Zr5W (space group Cm); DFT (r2SCAN); reflectance (450 nm): 51 %; reflectance (550 nm): 54 %; reflectance (633 nm): 56 %; reflectance (650 nm): 57 %
orthorhombic AgBa4Pt3 (space group No. 25); DFT (r2SCAN); reflectance (450 nm): 42 %; reflectance (550 nm): 41 %; reflectance (633 nm): 41 %; reflectance (650 nm): 41 %